First-principles data

interface of In0.3125Ga0.6875P0.875Sb0.125 with GaAs0.75P0.25 on In0.3125Al0.6875P(001); HSE06 + spin-orbit coupling; conduction band offset of GaAs0.75P0.25 with respect to In0.3125Ga0.6875P0.875Sb0.125: -0.042 eV; valence band offset of In0.3125Ga0.6875P0.875Sb0.125 with respect to GaAs0.75P0.25: 0.039 eV; calculated bandgap of In0.3125Ga0.6875P0.875Sb0.125: 1.639 eV; calculated bandgap of GaAs0.75P0.25: 1.636 eV
interface of In0.3125Al0.6875As with GaP0.4375Sb0.5625 on In0.4375Ga0.5625As(001); HSE06 + spin-orbit coupling; conduction band offset of GaP0.4375Sb0.5625 with respect to In0.3125Al0.6875As: -0.028 eV; valence band offset of In0.3125Al0.6875As with respect to GaP0.4375Sb0.5625: -0.678 eV; calculated bandgap of In0.3125Al0.6875As: 1.798 eV; calculated bandgap of GaP0.4375Sb0.5625: 1.092 eV